Simulation summary

Q: What does r2SCAN+U give for clinopyroxene cobalt metagermanate (temperature: 300 K)?
A: The a-axis κph within one 100 nm crystallite is 4.7 W/m·K, the intragrain lattice thermal conductivity along b for a grain size of 100 nm is 4.2 W/m·K and the phonon thermal conductivity in the c direction inside one 100 nm grain is 6.9 W/m·K.

Q: What does r2SCAN+rVV10 give for Ra(AsF6)2 (No. 1)?
A: The electron effective mass at 19° from the normal to the ac plane is 0.87 m0, the electron effective mass at 20° from the a axis is 0.88 m0 and the electron m* at 11° relative to the c axis is 0.94 m0.

Q: What does HSE06 + spin-orbit coupling give for mobile electrons in SnGeS2 (No. 26)?
A: The Seebeck coefficient S at T = 600 K and doping concentration 1e+18 cm⁻³ is -567 uV/K, the Seebeck coefficient S at T = 600 K and doping concentration 1e+19 cm⁻³ is -370 uV/K, the Seebeck coefficient S at T = 600 K and doping concentration 1e+20 cm⁻³ is -185 uV/K and the Seebeck coefficient S at T = 600 K and doping concentration 1e+21 cm⁻³ is -76 uV/K.

Task: estimate the rev-vdW-DF2 result for TiSn2S4Se2 (No. 12).
Answer: average volume per atom 22.7 Å^3/atom